Computed values

At the HSE06+SOC level, electrons in indium antimonate [P2_1/c, no. 14] shows a Seebeck coefficient (1e+18 cm⁻³ doping, 600 K) of -405 μV K⁻¹, a Seebeck coefficient (1e+19 cm⁻³ doping, 600 K) of -214 μV K⁻¹ and a Seebeck coefficient (1e+20 cm⁻³ doping, 600 K) of -70 μV K⁻¹. According to PBE+D3, bismuth tungstate [Pca2_1, no. 29] has a calculated E_gap of 2.18 eV. According to r²SCAN, Rb2Pb2Ge2O7 [P-3m1] has a hull distance of 0.0 meV atom⁻¹, a cohesive energy per atom of 4.44 eV/atom, a D_calc of 5.79 g/cm^3 and a formation energy with SOC of -1.726 eV/atom. At the r2SCAN+rVV10 with HSE06 band edges level, 4H SiC(10-10)/ZnSiN2(100) (Pna2_1), fit 2 shows a band offset VBM(SiC) − VBM(ZnSiN2) of 0.0916 eV and a band offset CBM(SiC) − CBM(ZnSiN2) of -1.65 eV. According to Eliashberg theory (on r2SCAN's linear response, with PBEsol's spin-orbit correction), Pd5TlAs [P4/mmm, no. 123] has a r2SCAN electronic specific heat coefficient γ, including any spin-orbit correction of 2.80 mJ/(mol K²), a r2SCAN superconducting critical temperature from the anisotropic Eliashberg equations with any spin–orbit coupling (SOC) correction applied of 0.0 K, an electron-phonon coupling constant λ of 0.12, a Tc (iso. Eliashberg, r2SCAN, incl. any SOC correction) of 0.0 K, a r2SCAN λ⟨ω²⟩ with spin-orbit correction where applied of 27 meV² and an Allen–Dynes logarithmic average frequency of 12.1 meV. At the r2SCAN+rVV10 level, a film of KF(100) (Fm-3m) on Ba2ZrO4(001) (I4/mmm) shows a separation work of 0.384 J m⁻², a shortest nearest-neighbour distance across the interface of 2.68 Å and an interface dipole potential step ΔV of -0.513 eV. According to r²SCAN, Hf4FeZn3 [P4/mmm] has a ΔEf of -0.22 eV/atom. According to r²SCAN, CdAl4As4Se [R3m, no. 160] has a 4d-projected electron count per Cd site in the occupied bands of 10, a Cd 4d-band center vs. VBM (occupied states) of -8.22 eV, a 3p-projected electron count per Al site in the occupied bands of 1.7, a 4s-projected electron count per As site in the occupied bands of 1.4, an As 4s-band center vs. VBM (occupied states) of -10.63 eV and a 4p-projected electron count per As site in the occupied bands of 3.9. According to r²SCAN, La4Rh3Ga [Pmm2, no. 25] has a lightness (L*) of 79, a CIE 1976 a* coordinate of 0.00, a b* of 3 and a C* of 3. At the r²SCAN level, ZrPd2Pt5 [Fmmm, no. 69] shows a mean Zr Bader volume of 11.4 Å^3, a mean Pd Bader volume of 14.6 Å^3 and a mean Pt Bader volume of 17.0 Å^3. According to GGA-PBEsol, K3O4Cl [I4/mmm, no. 139] has a C33 of 59.05 GPa, a C44 of 3.67 GPa, a Poisson's ratio (Voigt–Reuss–Hill average) of 0.318, a longitudinal sound velocity vl (polycrystalline) of 3.953 km/s, a transverse sound velocity vt of the polycrystalline aggregate of 2.044 km/s and a θD from the mean sound velocity of 249.2 K. According to r2SCAN+SOC, α-NaFeO2-type SrHfN2 (remark: The undoped crystal's own electrons and holes change the coefficient by 10 μV/K or more up to 10¹⁸ per cm³ at 600 K and up to 10¹⁹ at 900 K, and the second set's often at heavier doping and lower temperature too. Those values, of which some even have their sign reversed, hang on the gap, and on giving electrons and holes the same relaxation time. r2SCAN usually makes a gap too narrow. HSE06 gives these bands a gap of 1.13 eV) has an intrinsic conductivity per unit relaxation time (σ/τ) at T = 300 K of 2e-05 ×10¹⁸ per Ω m s, an intrinsic conductivity per unit relaxation time (σ/τ) at T = 600 K of 0.020 ×10¹⁸ per Ω m s and an intrinsic conductivity per unit relaxation time (σ/τ) at T = 900 K of 0.27 ×10¹⁸ per Ω m s. At the r²SCAN level, Pd3Si [I-4] shows a Vzz(Si) of 0.83 ×10²¹ V/m² and a ηQ(Si) of 0.72. According to r²SCAN, CaBiTiO5 [P21/c] has a Vzz(Ca) of -3.36 ×10²¹ V/m², a ηQ(Ca) of 0.87, a magnitude of e²qQ/h at the Ca site of 3.31 MHz, a highest nuclear quadrupole resonance frequency of calcium of 0.652 MHz, a Vzz(Bi) of -17.9 ×10²¹ V/m² and a ηQ(Bi) of 0.30. At the r²SCAN level, Ca2Ni3ZnAs4 [P-4m2, no. 115] shows an interband part of Im ε(ω) at a photon energy of 3 eV of 10 and an interband part of Im ε(ω) at a photon energy of 5 eV of 9.0. At the r2SCAN+rVV10 shifted to the HSE06 gap level, C16H28CoN10O10 [P-1, no. 2] shows a direct absorption onset at α = 1 μm⁻¹ of 6.24 eV, a calculated excess of the optical onset over the energy gap of 1.52 eV, a direct absorption onset at α = 10 μm⁻¹ of 7.65 eV, a direct contribution to the absorption coefficient at 589 nm of 0.00 per μm and an ideal solar conversion efficiency of a 0.5 micron thick PV cell without phonon-assisted absorption of 0.0 %.